Calculated properties

Formula & Symmetry & System & Functional & Remark & Result \\
\hline
barium iron niobium oxide (Ba2FeNbO6) & No. 225 & neutral V_Fe defect, 40 atoms per supercell, pure elements as reference & LAK & not the ground state; doubtful: it includes the strain energy of another functional's geometry & formation energy 8.72 eV \\
cesium mercury iodide (Cs2Hg3I8) & No. 8 & structure relaxed with r2SCAN+rVV10 & HSE06 & it relaxed far from the starting structure & theoretical Eg 2.61 eV \\
strontium lead uranium sulfide (SrPb2US6) & No. 146 & - & r2SCAN+rVV10 & - & energy above the convex hull 87 meV per atom; cohesive energy 4.50 eV atom⁻¹; density 5.58 g cm⁻³; formation energy per atom including spin-orbit coupling -1.207 eV atom⁻¹ \\
La6O8(O2) & No. 2 & - & r2SCAN & - & theoretical Eg 4.11 eV \\
thallium lead lanthanum sulfide (TlPb2LaS4) & No. 10 & - & HSE06 & - & theoretical Eg 1.19 eV \\
Sc-Ta-Fe-Co compound ScTaFeCo & No. 99 & - & r2SCAN & - & modulus of rigidity (G) 74.1 GPa; Young's modulus 189 GPa; Poisson's ratio 0.28; density 9.38 g cm⁻³; B 141 GPa; universal anisotropy 0.06 \\
low-cristobalite AlPO4 & No. 20 & - & LDA & - & relative energy vs. the Cmcm polymorph 14.37 meV per atom \\
FeMoSbO6 & P42nm & - & r2SCAN+U & - & mean Fe spin magnetic moment including the spin polarization it induces 4 Bohr magnetons; mean Mo spin magnetic moment including the spin polarization it induces 1 Bohr magnetons \\